[DFT (r2SCAN)] W2Co3Ni3 in R32: elastic constant (C11) = 355 GPa, elastic constant (C12) = 240 GPa, elastic constant (C13) = 176 GPa, elastic constant (C33) = 332 GPa, elastic constant (C44) = 98.2 GPa, elastic constant (C14) = 39.7 GPa
[DFT (r2SCAN)] alpha-Mg2P2O7 in P21/c: elastic constant (C11) = 245 GPa, elastic constant (C12) = 85.9 GPa, elastic constant (C13) = 68.0 GPa, elastic constant (C22) = 211 GPa, elastic constant (C23) = 71.8 GPa, elastic constant (C33) = 182 GPa